DFT results

Calculations on the (111) surface of FeAlSi<sub>2</sub> (Cmcm, orthorhombic) (terminated by Si over Al) with DFT-r2SCAN yield a surface relaxation Δz of the outer Si atoms (relative to the slab center, outward positive) of -0.24 angstrom. With r2SCAN+U, we obtain for SrEu(CN2)Br2 (Cm) a T<sub>Curie</sub> of 3.6 K, a mean-field ordering temperature of 5.7 K, a θ<sub>CW</sub> of 5.7 K, a bandwidth of spin-wave excitations of 0.63 meV, a spin wave stiffness D of 1.4 meV Å² and a magnetic exchange stiffness (A<sub>ex</sub>) of 0.02 pJ/m. With r2SCAN+rVV10, we obtain for Y<sub>6</sub>Bi<sub>3</sub>SbTe<sub>2</sub> (C2/m, monoclinic) a ρ × λ (worst axis) of 27.5 ×10⁻¹⁶ Ω m². Calculations on Am<sub>5</sub>Ta<sub>2</sub>O<sub>12</sub> (C2/m, monoclinic) with DFT-r2SCAN yield a bare plasma frequency ω<sub>pl</sub> of 0.61 eV, a root-mean-square Fermi velocity of 0.76 ×10⁵ m/s, a ρ<sub>0</sub> × λ of 105 ×10⁻¹⁶ Ω m², a minimum plasma frequency of 0.47 eV, a largest principal value of ω<sub>p</sub> of 0.69 eV and a resistivity × MFP along the best axis of 80.0 ×10⁻¹⁶ Ω m². With r2SCAN+rVV10, we obtain for TlLaIn2Cl6 (R3) a hull distance of 89 meV per atom, an E<sub>coh</sub> of 3.69 eV per atom, a density of 4.20 g/cc and a heat of formation with spin-orbit effects included of -1.696 eV per atom. Calculations on LaPa3O4 (Pm-3m) with DFT-r2SCAN yield a bulk modulus B of 190 GPa. Calculations on FeRh<sub>2</sub>In (P4/mmm, tetragonal) with PBEsol+SOC yield a magnetization M of 1.05 Bohr magnetons per atom. With DFT-HSE06, we obtain for BaHfAs<sub>2</sub>O<sub>8</sub> (P-3, trigonal) an atomic volume of 16.0 Å³/atom.